First-principles data

## monoclinic GaO4VZn (C2/m)
r2SCAN+U results
phonon entropy Sph(50 K): 4.9 J/(mol K)
phonon entropy Sph(100 K): 24.5 J/(mol K)
phonon entropy Sph(200 K): 74.9 J/(mol K)
phonon entropy Sph(298 K): 121.8 J/(mol K)
phonon entropy Sph(600 K): 226.1 J/(mol K)
phonon entropy Sph(1000 K): 311.5 J/(mol K)

## beta-Al2Ca3N4
DFT (r2SCAN) results
phonon entropy Sph(50 K): 5.4 J/(mol K)
phonon entropy Sph(100 K): 29.7 J/(mol K)
phonon entropy Sph(200 K): 93.6 J/(mol K)
phonon entropy Sph(298 K): 153.9 J/(mol K)
phonon entropy Sph(600 K): 286.2 J/(mol K)
phonon entropy Sph(1000 K): 395.1 J/(mol K)

## triclinic C4H14MnN8O6 (P-1)
r2SCAN+rVV10 results
phonon entropy Sph(50 K): 43 J/(mol K)
phonon entropy Sph(100 K): 122 J/(mol K)
phonon entropy Sph(200 K): 267 J/(mol K)
phonon entropy Sph(298 K): 389 J/(mol K)
phonon entropy Sph(600 K): 703 J/(mol K)
phonon entropy Sph(1000 K): 1010 J/(mol K)

## monoclinic Mn2O14P4Si (C2/c)
r2SCAN+U results
phonon entropy Sph(50 K): 23 J/(mol K)
phonon entropy Sph(100 K): 86 J/(mol K)
phonon entropy Sph(200 K): 223 J/(mol K)
phonon entropy Sph(298 K): 340 J/(mol K)
phonon entropy Sph(600 K): 613 J/(mol K)
phonon entropy Sph(1000 K): 853 J/(mol K)

## tetragonal Al4C2SSe (I-4)
DFT (r2SCAN) results
phonon entropy Sph(50 K): 4.8 J/(mol K)
phonon entropy Sph(100 K): 27.2 J/(mol K)
phonon entropy Sph(200 K): 87.2 J/(mol K)
phonon entropy Sph(298 K): 140.0 J/(mol K)
phonon entropy Sph(600 K): 257.6 J/(mol K)
phonon entropy Sph(1000 K): 354.4 J/(mol K)

## tetragonal LiN2U (I41/amd)
DFT (r2SCAN) results
phonon entropy Sph(50 K): 4.8 J/(mol K)
phonon entropy Sph(100 K): 19.2 J/(mol K)
phonon entropy Sph(200 K): 53.6 J/(mol K)
phonon entropy Sph(298 K): 82.8 J/(mol K)
phonon entropy Sph(600 K): 144.8 J/(mol K)
phonon entropy Sph(1000 K): 194.0 J/(mol K)

## ScRhF6 (R-3)
DFT (r2SCAN) results
phonon entropy Sph(50 K): 11.2 J/(mol K)
phonon entropy Sph(100 K): 45.6 J/(mol K)
phonon entropy Sph(200 K): 117.6 J/(mol K)
phonon entropy Sph(298 K): 176.8 J/(mol K)
phonon entropy Sph(600 K): 301.6 J/(mol K)
phonon entropy Sph(1000 K): 400.0 J/(mol K)

## cubic Ca2FN (Fd-3m)
DFT (r2SCAN) results
phonon entropy Sph(50 K): 4.0 J/(mol K)
phonon entropy Sph(100 K): 22.0 J/(mol K)
phonon entropy Sph(200 K): 63.2 J/(mol K)
phonon entropy Sph(298 K): 95.2 J/(mol K)
phonon entropy Sph(600 K): 159.6 J/(mol K)
phonon entropy Sph(1000 K): 209.6 J/(mol K)